orthorhombic praseodymium gold phosphide Pr$_{2}$AuP$_{3}$ (Pnma) | DFT-r2SCAN | colour CIELAB (L*) 73 | colour CIELAB (a*) -2 | colour CIELAB (b*) 0.00 | colour CIELAB (C*) 2
LaPdAu3 (P21/m) | DFT-r2SCAN | colour CIELAB (L*) 74 | colour CIELAB (a*) 1 | colour CIELAB (b*) 0.00 | colour CIELAB (C*) 1
orthorhombic Ho$_{6}$Ni$_{2}$Ga intermetallic (Immm) | DFT-r2SCAN | colour CIELAB (L*) 79 | colour CIELAB (a*) 1 | colour CIELAB (b*) 5 | colour CIELAB (C*) 5
hexagonal CaMgAg$_{4}$ intermetallic (P6/mmm) | DFT-r2SCAN | colour CIELAB (L*) 95 | colour CIELAB (a*) -1 | colour CIELAB (b*) 2 | colour CIELAB (C*) 2
Zr4RuRh3 (I4/mmm) | DFT-r2SCAN | colour CIELAB (L*) 72 | colour CIELAB (a*) 6 | colour CIELAB (b*) 3 | colour CIELAB (C*) 7
orthorhombic Nb$_{4}$B$_{3}$C$_{2}$ (Cmcm) | DFT-r2SCAN | colour CIELAB (L*) 83 | colour CIELAB (a*) -4 | colour CIELAB (b*) 4 | colour CIELAB (C*) 6
tetragonal CaAgIn$_{6}$ intermetallic (P4/mmm) | DFT-r2SCAN | colour CIELAB (L*) 87 | colour CIELAB (a*) -1 | colour CIELAB (b*) -2 | colour CIELAB (C*) 2
tetragonal rhodium gallium boride Rh$_{2}$GaB$_{2}$ (I4/mmm) | DFT-r2SCAN | colour CIELAB (L*) 64 | colour CIELAB (a*) 4 | colour CIELAB (b*) -11 | colour CIELAB (C*) 11
tetragonal ordered Sr$_{0.5}$Ca$_{0.5}$SnP (P4mm) | r2SCAN+rVV10 | colour CIELAB (L*) 70 | colour CIELAB (a*) -3 | colour CIELAB (b*) 9 | colour CIELAB (C*) 9
tetragonal lanthanum palladium aluminum nitride LaPdAlN (P4/nmm) | DFT-r2SCAN | colour CIELAB (L*) 61 | colour CIELAB (a*) 1 | colour CIELAB (b*) 5 | colour CIELAB (C*) 5
orthorhombic La$_{2}$Zn$_{5}$In$_{3}$ intermetallic (Ibam) | DFT-r2SCAN | colour CIELAB (L*) 79 | colour CIELAB (a*) 3 | colour CIELAB (b*) 0.00 | colour CIELAB (C*) 3
triclinic Ta$_{4}$Nb$_{2}$W$_{5}$ intermetallic (P-1) | DFT-r2SCAN | colour CIELAB (L*) 79 | colour CIELAB (a*) 1 | colour CIELAB (b*) 3 | colour CIELAB (C*) 3
Y6Mg23Si (Fm-3m) | DFT-r2SCAN | colour CIELAB (L*) 85 | colour CIELAB (a*) 0.00 | colour CIELAB (b*) -4 | colour CIELAB (C*) 4
tetragonal Mg$_{4}$IrAu$_{3}$ intermetallic (P4/mmm) | DFT-r2SCAN | colour CIELAB (L*) 90 | colour CIELAB (a*) 0.00 | colour CIELAB (b*) 2 | colour CIELAB (C*) 2
monoclinic Ba$_{4}$Pt$_{2}$Au$_{5}$ intermetallic (P2/m) | DFT-r2SCAN | colour CIELAB (L*) 69 | colour CIELAB (a*) 2 | colour CIELAB (b*) 3 | colour CIELAB (C*) 3
hexagonal Zr$_{3}$NiPdAuZn$_{3}$ (P-6) | DFT-r2SCAN | colour CIELAB (L*) 81 | colour CIELAB (a*) 0.00 | colour CIELAB (b*) 4 | colour CIELAB (C*) 4